Computed values

Crystal; Symmetry; Theory; Remark; Result
PbV3O6(PO4); P21/c; r2SCAN+U; -; cell volume V (Z = 4) 781.8 Å³
TiTa5Mn6; Cmmm, #65; r²SCAN; -; cell volume V (24 atoms) 334.3 Å³
Sr3InO; Pm-3m, #221; rev-vdW-DF2; -; unit-cell volume (5 atoms) 140.1 Å³
TiAuAg; I4mm, #107; TM; -; "volume of the unit cell 99.50 Å³; number of atoms in the cell 6; volume per atom 16.58 Å³"
Ba2NdMoO6; P-1, #2; r2SCAN+U; -; cell volume V (Z = 1) 156.7 Å³
Rb2Bi2O5; P1, #1; r²SCAN; doubtful: a reported test of magnetic order or of stability may not show what is said of it; unit cell volume (Z = 1) 187.3 Å³
YMgInGe2; P3m1, #156; r²SCAN; -; "volume of the unit cell 116.8 Å³; number of atoms in the cell 5"
Zr2SnC MAX phase; -; r²SCAN; -; unit-cell volume (8 atoms) 144.6 Å³
NdMnGe; P4/nmm, #129; PET-OMat-S (machine-learned potential); not the ground state; "cell volume V 124.1 Å³; number of formula units Z 2; volume per atom 20.69 Å³"
Ba3SrN2F2; Cm; HSE; -; "volume of the conventional unit cell 351.5 Å³; number of formula units Z 2; volume per atom 21.97 Å³"
ZrO2; P42/nmc; r²SCAN; -; "volume of the conventional unit cell 67.80 Å³; number of atoms in the cell 6"
Sr2MnAl3O8; P21, #4; PBE+U; -; "unit cell volume 400.4 Å³; number of formula units Z 2"
ZnSeO4; Pmn21, #31; r²SCAN; -; "volume of the unit cell 140.4 Å³; number of atoms in the cell 12"
SrInP; Pnma, #62; r2SCANh; -; "unit-cell volume (12 atoms) 331.1 Å³; volume per atom 27.59 Å³"
Zr8Sn; I4/mmm, #139; r²SCAN; -; "unit cell volume 412.4 Å³; number of formula units Z 2"
AgZnVF6; P-31c, #163; PBE+U; -; "conventional cell volume (Z = 2) 238.3 Å³; volume per atom 13.24 Å³"
BaMg(BF4)F3; R-3; r²SCAN; -; "volume of the unit cell (hexagonal axes) 823.2 Å³; number of formula units Z 6"
Co2MnFe; P4/mmm, #123; r2SCAN+rVV10; -; volume of the conventional unit cell (4 atoms) 45.51 Å³
BaHfTe3; Pnma, #62; r2SCAN+rVV10; -; "unit-cell volume 665.2 Å³; number of atoms in the cell 20"
HgCdSTe; R3m, #160; SevenNet-0 (machine-learned potential); -; "cell volume (hexagonal axes) 379.8 Å³; number of formula units Z 3"
Zr2Ni2Sn; Cmmm, #65; HISS; -; "conventional cell volume 172.9 Å³; number of formula units Z 2"
Co2Pt5Ru3Si5; R3m, #160; PET-OMat-S (machine-learned potential); -; "volume of the conventional unit cell (hexagonal axes, 45 atoms) 706.1 Å³; volume per atom 15.69 Å³"
InAtBr; Cm, #8; r2SCAN+rVV10; -; "cell volume 482.4 Å³; number of formula units Z 4"
ScCu3In2O6; C2/m, #12; r2SCAN+D3(BJ)-ATM; -; unit-cell volume (Z = 2) 319.1 Å³
Ba3Ca4H12BrCl; P-6, #174; r²SCAN; -; "conventional cell volume 340.0 Å³; number of formula units Z 1; volume per atom 16.19 Å³"
Hf2ScN; R3m, #160; PET-OMAD-S (machine-learned potential); -; "unit cell volume (hexagonal axes, Z = 3) 206.1 Å³; volume per atom 17.18 Å³"
CuAuSe2; C2/m, #12; r2SCAN+rVV10; -; "volume of the conventional unit cell 157.0 Å³; number of atoms in the cell 8; volume per atom 19.63 Å³"
Ce2TeSeF2; P4mm, #99; MS-B86bl; -; volume of the conventional unit cell (6 atoms) 131.0 Å³
Cs2SnGeBr6; P4/mmm, #123; PET-OMat-S (machine-learned potential); -; "unit cell volume 383.3 Å³; number of formula units Z 1; volume per atom 38.33 Å³"
Ca2ScTaO6; P4/mmm; SevenNet-0 (machine-learned potential); -; "cell volume V 132.0 Å³; number of formula units Z 1"
Cu2ZnGeTe4; I-4; HSE; -; unit cell volume (16 atoms) 440.4 Å³
NbRh6Ga5; Immm, #71; r²SCAN; -; "unit cell volume (Z = 2) 336.2 Å³; volume per atom 14.01 Å³"